First-principles data

| crystal | symmetry | method | result |
|---|---|---|---|
| KCoTaSe3 | P2_1/m | DFT (r2SCAN) | theoretical band gap 0.00 eV |
| Cu4P3Se4 | P-1 | DFT (r2SCAN) | density 4.98 g/cm³; energy above competing phases 7 meV/atom; cohesive energy 3.45 eV/atom |